DFT results

## Ag13In3 (Amm2)
HSE06 hybrid DFT results
unit-cell volume (Z = 2): 592.3 Å³
volume per atom: 18.51 Å³

## AlB3N3P (R3m)
MS-PBEl results
cell volume V (hexagonal axes, Z = 3): 207.2 Å³
volume per atom: 8.632 Å³